Calculated properties

r2SCAN+U run on MgV4O9 (P4/n) finished: maximum phonon frequency = 1068 1/cm, highest Γ-point LO phonon wavenumber = 1066 1/cm, average phonon wavenumber = 405 1/cm, Debye temperature from the mean phonon frequency = 778 K, largest phonon band gap = 213 1/cm, zero-point energy (ZPE) = 75.4 meV/atom
r2SCAN run on Cu₂CdSiS₂Te₂ (Fmm2) finished: lowest optical phonon frequency at Γ (imaginary shown as negative) = 44.76 1/cm, average κL at 300 K = 2.532 W m⁻¹ K⁻¹, average lattice thermal conductivity of the isotopically pure crystal at 300 K = 2.558 W m⁻¹ K⁻¹
r2SCAN+rVV10 run on RbNaMg2Sb2 (P4mm) finished: effective hole mass parallel to the ab plane = 0.40 m₀, hole effective mass along the c axis = 29 m₀
LDA run on Mg₄SiGeO₈ (F4̄3m) finished: conduction-band effective mass = 0.37 m₀
r2SCAN run on La₁₂Ni₆Au (Im3̄) finished: net spin moment = 0.0 μB/atom
r2SCAN run on SrAgGaSn₂ (I4̄m2) finished: Ag–Sn nearest-neighbor distance = 2.80 Å, Ga–Sn nearest-neighbor distance = 2.80 Å, Sr–Sn nearest-neighbor distance = 3.67 Å
r2SCAN run on Y₁₂Ni₆Sn (Im3̄) finished: Bader partial charge averaged over Y sites = 1.26 e, Bader partial charge averaged over Ni sites = -1.88 e, Bader partial charge averaged over Sn sites = -2.43 e
r2SCAN run on MgMnPt₆ (P4/mmm) finished: Vzz at the Mg nucleus = 0.03 ×10²¹ V/m², Vzz at the Mn nucleus = -0.41 ×10²¹ V/m², EFG asymmetry parameter η at the Mn site = 0.00, magnitude of CQ(Mn) = 3.23 MHz, Mn NQR frequency ν_NQR (highest line) = 0.970 MHz